Calculated properties

Task: estimate the r2SCAN+rVV10 result for CsK2TlNbO3F3 [I4mm].
Answer: volume of the conventional unit cell 404.1 Å³ and number of atoms in the cell 22